DFT results

Compound, Symmetry, Method, Vibrational entropy (50 K) [J/(mol K)], Vibrational entropy (100 K) [J/(mol K)], Vibrational entropy (200 K) [J/(mol K)], Vibrational entropy (298 K) [J/(mol K)], Vibrational entropy (600 K) [J/(mol K)], Vibrational entropy (1000 K) [J/(mol K)]
NH4CsF2, Pnma, r²SCAN, 28.0, 65.6, 122.4, 162.4, 247.2, 321.6
Mg2ScCr3Se8, R-3m, r²SCAN, 42, 141, 321, 445, 680, 857